DFT results

In4Ir3Ca (P4/mmm) by r2SCAN -> magnetic moment 0.00 μB per formula unit
MgCd(BF4)F3 (P-3) by r2SCAN+rVV10 -> total spin moment per formula unit 0.00 μB
TiTaFe2 (P4/mmm) by r2SCAN -> magnetic moment per formula unit 1.07 μB
Al2CoIr (P4/mmm) by PBEsol -> total spin moment per formula unit 0.19 μB